{"compound": "Y3Ru2Ge3", "space_group": "Cmcm", "system": "ruthenium-99 Mössbauer spectra", "method": "r²SCAN", "Ru isomer shift relative to Ru metal [mm/s]": -0.39, "Ru quadrupole coupling constant [mm/s]": -0.44, "Ru-site Vzz [×10²¹ V/m²]": -5.65, "quadrupole asymmetry parameter for ruthenium": 0.59}
{"compound": "Sr2FeRuO6", "space_group": "Fm-3m", "system": "ruthenium-99 Mössbauer spectra", "method": "r²SCAN", "Ru isomer shift relative to Ru metal [mm/s]": 0.06, "Ru quadrupole coupling constant [mm/s]": -0.01, "Ru-site Vzz [×10²¹ V/m²]": -0.174, "quadrupole asymmetry parameter for ruthenium": 0.00}
{"compound": "RuPt3", "space_group": "P4/mmm", "system": "ruthenium-99 Mössbauer spectra", "method": "r²SCAN", "Ru isomer shift relative to Ru metal [mm/s]": -0.24, "Ru quadrupole coupling constant [mm/s]": -0.12, "Ru-site Vzz [×10²¹ V/m²]": -1.61, "quadrupole asymmetry parameter for ruthenium": 0.00}
{"compound": "NiRuIr4", "space_group": "Pmmm", "system": "ruthenium-99 Mössbauer spectra", "method": "r²SCAN", "Ru isomer shift relative to Ru metal [mm/s]": -0.15, "Ru quadrupole coupling constant [mm/s]": 0.18, "Ru-site Vzz [×10²¹ V/m²]": 2.29, "quadrupole asymmetry parameter for ruthenium": 0.31}
{"compound": "NiRuZnGe", "space_group": "Pmmm", "system": "99Ru Mössbauer spectrum", "method": "r²SCAN", "Ru isomer shift relative to Ru metal [mm/s]": -0.62, "Ru quadrupole coupling constant [mm/s]": -0.40, "Ru-site Vzz [×10²¹ V/m²]": -5.23, "quadrupole asymmetry parameter for ruthenium": 0.50}
{"compound": "CoRuIr3", "space_group": "C2/m", "system": "ruthenium-99 Mössbauer spectra", "method": "r²SCAN", "Ru isomer shift relative to Ru metal [mm/s]": -0.13, "Ru quadrupole coupling constant [mm/s]": 0.07, "Ru-site Vzz [×10²¹ V/m²]": 0.85, "quadrupole asymmetry parameter for ruthenium": 0.54}
{"compound": "WRuAl", "space_group": "Cmcm", "system": "ruthenium-99 Mössbauer spectra", "method": "r²SCAN", "Ru isomer shift relative to Ru metal [mm/s]": -0.33, "Ru quadrupole coupling constant [mm/s]": 0.30, "Ru-site Vzz [×10²¹ V/m²]": 3.86, "quadrupole asymmetry parameter for ruthenium": 0.55}
{"compound": "RuBi4I2", "space_group": "I4/m", "system": "ruthenium-99 Mössbauer spectra", "method": "r2SCAN+rVV10", "Ru isomer shift relative to Ru metal [mm/s]": -0.56, "Ru quadrupole coupling constant [mm/s]": -0.23, "Ru-site Vzz [×10²¹ V/m²]": -2.97, "quadrupole asymmetry parameter for ruthenium": 0.00}
{"compound": "Sc4Co2RuGa", "space_group": "R-3m", "system": "ruthenium-99 Mössbauer spectra", "method": "r²SCAN", "Ru isomer shift relative to Ru metal [mm/s]": 0.10, "Ru quadrupole coupling constant [mm/s]": 0.25, "Ru-site Vzz [×10²¹ V/m²]": 3.18, "quadrupole asymmetry parameter for ruthenium": 0.27}
{"compound": "Ti3Ru2Ag", "space_group": "P4/mmm", "system": "ruthenium-99 Mössbauer spectra", "method": "r²SCAN", "Ru isomer shift relative to Ru metal [mm/s]": 0.09, "Ru quadrupole coupling constant [mm/s]": 0.06, "Ru-site Vzz [×10²¹ V/m²]": 0.74, "quadrupole asymmetry parameter for ruthenium": 0.00}
{"compound": "V12RuGa3", "space_group": "Pmmm", "system": "ruthenium-99 Mössbauer spectra", "method": "r²SCAN", "Ru isomer shift relative to Ru metal [mm/s]": 0.41, "Ru quadrupole coupling constant [mm/s]": -0.14, "Ru-site Vzz [×10²¹ V/m²]": -1.78, "quadrupole asymmetry parameter for ruthenium": 0.25}
{"compound": "Sc4RuZn3", "space_group": "P4/mmm", "system": "99Ru Mössbauer spectrum", "method": "r²SCAN", "Ru isomer shift relative to Ru metal [mm/s]": -0.04, "Ru quadrupole coupling constant [mm/s]": 0.42, "Ru-site Vzz [×10²¹ V/m²]": 5.39, "quadrupole asymmetry parameter for ruthenium": 0.00}
{"compound": "CaRuRhB2", "space_group": "I-4m2", "system": "ruthenium-99 Mössbauer spectra", "method": "r²SCAN", "Ru isomer shift relative to Ru metal [mm/s]": -0.15, "Ru quadrupole coupling constant [mm/s]": 0.99, "Ru-site Vzz [×10²¹ V/m²]": 12.7, "quadrupole asymmetry parameter for ruthenium": 0.00}
{"compound": "CoRuAs4", "space_group": "P2/m", "system": "ruthenium-99 Mössbauer spectra", "method": "r²SCAN", "Ru isomer shift relative to Ru metal [mm/s]": -0.41, "Ru quadrupole coupling constant [mm/s]": 1.22, "Ru-site Vzz [×10²¹ V/m²]": 15.8, "quadrupole asymmetry parameter for ruthenium": 0.82}
{"compound": "RuIBr2", "space_group": "Amm2", "system": "ruthenium-99 Mössbauer spectra", "method": "r2SCAN+rVV10", "Ru isomer shift relative to Ru metal [mm/s]": -0.67, "Ru quadrupole coupling constant [mm/s]": 1.10, "Ru-site Vzz [×10²¹ V/m²]": 14.2, "quadrupole asymmetry parameter for ruthenium": 0.13}
{"compound": "Nb2Fe3Ru", "space_group": "R-3m", "system": "99Ru Mössbauer spectrum", "method": "r²SCAN", "Ru isomer shift relative to Ru metal [mm/s]": 0.25, "Ru quadrupole coupling constant [mm/s]": -0.22, "Ru-site Vzz [×10²¹ V/m²]": -2.84, "quadrupole asymmetry parameter for ruthenium": 0.00}